Ca3VO4 [P2/c]; WC; total magnetic moment: 0.00 μB per formula unit
UTaO5 [Pma2]; r2SCAN+rVV10; magnetic moment: 0.00 μB per formula unit
Cs2Rh2Cu4P5 [I4/mmm]; PBEsol; total magnetic moment per formula unit: 0.00 μB
U8VMo2Tc [P6mm]; r2SCAN+rVV10; total magnetic moment per formula unit: 0.00 μB
ZnGeAsP [Cc]; r2SCAN; total magnetic moment per formula unit: 0.00 μB
RbVFeF7 [Cmcm]; r2SCAN (remark: another spin order may be lower); net moment: 5.73 μB/formula unit
V3WO8 [Immm]; PBEsol (remark: another spin order may be lower); net moment: 4.61 μB/formula unit
goethite (FeO(OH)) [Pnma]; r2SCAN; net moment per formula unit: 0.00 μB